Simulation summary

At the r2SCAN with HSE06 band edges level, PtRe on amorphous HfSiO4 (remark: a learned potential made the glass; doubtful) shows a hole barrier of 3.901 eV. At the r2SCAN with hybrid band edges level, amorphous HfMgO3 on GaN (remark: a learned potential made the glass) shows a hole barrier of 1.26 eV. According to r2SCAN with hybrid band edges, amorphous B0.6Ba0.4O1.3 on GaN (remark: a learned potential made the glass) has a hole barrier of 1.305 eV.